DFT (PBE) run on Pd3PbBiS2 (R-3m, No. 166), compare: mixture finished: V_atom (PBE) = 21.75 A^3/atom, PBE formation energy = -0.377 eV/atom
DFT (r2SCAN) run on TlI-type AgCl finished: net magnetization = 0.0 μ_B/atom
r2SCAN+D4 run on AcTeBr (Pnma, No. 62) finished: energy of decomposition with release of solid Br = 2.94 eV per Br atom, weight loss as bromine in the first decomposition step = 18.4 %
DFT-LDA run on BeSO4 (I-4, No. 82), +2.4% biaxial strain in the (001) plane finished: strain energy Es = 0.953 meV atom⁻¹, avg. in-plane stress (+ = tension) = 1.016 GPa
DFT (PBE) run on TiNbGe (P3m1, No. 156) finished: formation energy from the elements = -0.1 eV/atom
r2SCAN+D3(BJ)-ATM+SOC run on ordered PtGe0.5Si0.5 (001) (P21, No. 4), 16.3 Å film (remark: doubtful: it includes the strain energy of another functional's geometry) finished: surface energy per unit area = 1.0 J/m²
r2SCAN+rVV10 run on H30Si14C6O25 (P1, No. 1) finished: density = 1.32 g/cm^3, energy above the convex hull of competing phases = 28 meV atom⁻¹, crystal binding energy relative to isolated atoms = 5.00 eV/atom
DFT (PBE) run on GdAlO3 perovskite (Pnma) finished: net magnetization = 0.0 μ_B/atom
PET-OMat-S (machine-learned potential) run on ordered TaAs1.5P0.5 (Cm, No. 8) finished: frequency of the lowest Γ-point optical mode (negative values denote imaginary frequencies) = 113.6 1/cm
r2SCAN+D3(BJ) run on alpha′-Ag3In (Pm-3m) (remark: doubtful) finished: average DOS within approximately ±0.2 eV of the Fermi level = 0.284 states/eV per atom
r2SCAN+rVV10 run on ThBeSi (P63/mmc, No. 194) finished: formation energy from the elements = -0.7 eV/atom
DFT (r2SCAN) run on RuSeS (Pca21, No. 29) finished: K0 = 164 GPa
DFT (r2SCAN) run on LuScF6 (Fm-3m, No. 225) finished: calculated band gap = 6.7 eV
DFT (r2SCAN) run on K2CaSnO4 (P2/m), gap: HSE06, wavelength: 589, thickness: 500 finished: calculated Kane energy EP of the lowest direct interband transition = 0.70 eV
hybrid DFT (HSE06) run on RbNaNiP2 (Cmcm) finished: calculated minimum vertical gap between the valence and conduction bands = 1.91 eV
PBEsol, Reuss's bound at 300 K run on ThTcPO (P4/nmm, No. 129) finished: Reuss-averaged bulk modulus at room temperature (PBEsol) = 163 GPa